A sheet of PbBr2 (P63mc) (1 layer) was studied in rVV10, where its energy of cleavage equals 0.23 J/m^2. Within rev-vdW-DF2, a 2D sheet of C (R-3m) (1-layer) is found to have an energy of cleavage of 0.33 J/m^2. Within PET-OMAD-S+D3(BJ) (machine-learned potential), a 2D sheet of HfSSe (P3m1) (thickness of 3 layers) is found to have an energy of cleavage of 0.72 J/m^2. Within PBE+D3(BJ), a 2D sheet of CdI2-type HfSe2 (thickness of 3 layers) is found to have an energy of cleavage of 0.46 J/m^2. A 2D sheet of Sb2Se3 (Pnma) (thickness of 2 layers) was studied in PET-OMAD-S+D3(BJ) (machine-learned potential), where its energy of cleavage equals 0.85 J/m^2. Within PBE+D3(BJ), a 2D sheet of ZrSSe (P3m1) (thickness of 4 layers) is found to have an energy of cleavage of 0.45 J/m^2. A 2D sheet of beta-InSe (P63/mmc) (thickness of 2 layers) was studied in r²SCAN+D3(BJ)-ATM, where its energy of cleavage equals 0.22 J/m^2. Within PBE+D3(BJ), a 2D sheet of ordered HfNCl0.5Br0.5 (R3m) (thickness of 2 layers) is found to have an energy of cleavage of 0.31 J/m^2. Within MACE-MPA-0+D3(BJ) (machine-learned potential), a sheet of PbZrS2F2 (P4mm) (1 layer) is found to have an energy of cleavage of 0.95 J/m^2. A 2D sheet of HfZr2Se6 (C2/m) (1-layer) was studied in PET-OMat-S+D3(BJ) (machine-learned potential), where its energy of cleavage equals 0.44 J/m^2. A 2D sheet of 1T-HfS2 (thickness of 2 layers) was studied in DFT (LDA), where its energy of cleavage equals 0.20 J/m^2. Within PBE+D3(BJ), a 2D sheet of Hf2ZrSe6 (C2/m) (thickness of 2 layers) is found to have an energy of cleavage of 0.45 J/m^2. A sheet of Sb2S3 (R-3m) (1 layer) was studied in optB88-vdW, where its energy of cleavage equals 0.41 J/m^2. A sheet of In2AsBi (P4mm) (2 layers) was studied in rev-vdW-DF2, where its energy of cleavage equals 0.67 J/m^2. Within PET-OMAD-S+D3(BJ) (machine-learned potential), a sheet of SnO (Pmn21) (1 layer) is found to have an energy of cleavage of 0.60 J/m^2. A 2D sheet of ordered In0.5Ga0.5Se (P63mc) (thickness of 3 layers) was studied in SevenNet-l3i5+D3(BJ) (machine-learned potential), where its energy of cleavage equals 0.30 J/m^2.